When As$_{6}$Cd$_{4}$Pd$_{7}$ [Im-3m, #229] is calculated with r2SCAN, the volume of the unit cell is 593.6 Å³ and the number of atoms in the cell is 34.

When titanium orthosilicate [P6$_{3}$mc, #186] is calculated with PBEsol, the volume of the unit cell is 249.2 Å³ and the number of atoms in the cell is 12.

When ZnIr2Te4 [Fd-3m] is calculated with r2SCAN+rVV10, the volume of the unit cell is 1403 Å³ and the number of formula units Z is 8.

We ran r2SCAN on Ba3ScN3 [P63/m] and found that its volume of the unit cell (14 atoms) is 346.5 Å³.

When GeO$_{8}$Si$_{3}$ [C2/m, #12] is calculated with rigid-ion Morse (force field), the volume of the unit cell is 206.6 Å³ and the number of formula units Z is 2.

When F$_{3}$Li$_{2}$Rb [I4/mmm, #139] is calculated with r2SCAN0, the volume of the unit cell is 142.7 Å³ and the number of atoms in the cell is 12.

When TaVO5 [I4mm] is calculated with PET-MAD-S 1.6+D3(BJ) (machine-learned potential), the volume of the unit cell (14 atoms) is 235.6 Å³ and the volume per atom is 16.83 Å³.

When Ag$_{2}$AsSbSr$_{2}$ [P-6m2, #187] is calculated with PBEsol, the volume of the unit cell is 154.5 Å³ and the number of atoms in the cell is 6.

When low-temperature libethenite (copper hydroxide phosphate) is calculated with r2SCAN, the volume of the unit cell (Z = 4) is 396.0 Å³ and the volume per atom is 11.00 Å³.

When thallium(III) oxyfluoride [C2/c, #15] is calculated with r2SCAN, the volume of the unit cell (Z = 4) is 170.9 Å³ and the volume per atom is 14.24 Å³.

When As$_{2}$InLiSr [P3m1, #156] is calculated with r2SCAN, the volume of the unit cell is 125.1 Å³, the number of formula units Z is 1 and the volume per atom is 25.02 Å³.

We ran PET-OMat-S (machine-learned potential) on GeSi$_{3}$Zr$_{8}$ [P422, #89] and found that its volume of the unit cell is 235.8 Å³, its number of atoms in the cell is 12 and its volume per atom is 19.65 Å³.